{"compound": "cubic LaAlO₃(110) (distorted by relaxation)/orthorhombic SrRuO₃(100) stack", "method": "r2SCAN+rVV10", "remark": "an idealized interface; this method failed its lab check", "ion-relaxed inverse interfacial capacitance Ci⁻¹ [m²/F]": 1.2, "extra SiO₂-equivalent thickness with electronic and lattice screening [Å]": 0.4}
{"compound": "orthorhombic YF₃(010)/cubic TiN(100) stack", "method": "r2SCAN+rVV10", "remark": "an idealized interface; this method failed its lab check", "ion-relaxed inverse interfacial capacitance Ci⁻¹ [m²/F]": -0.7, "extra SiO₂-equivalent thickness with electronic and lattice screening [Å]": -0.2}
{"compound": "orthorhombic Si₂CN₄(100)/cubic Ag(111) stack", "method": "r2SCAN+rVV10", "remark": "an idealized interface; this method failed its lab check", "ion-relaxed inverse interfacial capacitance Ci⁻¹ [m²/F]": -2.0, "extra SiO₂-equivalent thickness with electronic and lattice screening [Å]": -0.7}
{"compound": "orthorhombic AlGaN₂(010)/hexagonal Co(101̄1) stack", "method": "r2SCAN+rVV10", "remark": "an idealized interface; this method failed its lab check", "ion-relaxed inverse interfacial capacitance Ci⁻¹ [m²/F]": -1.0, "extra SiO₂-equivalent thickness with electronic and lattice screening [Å]": -0.4}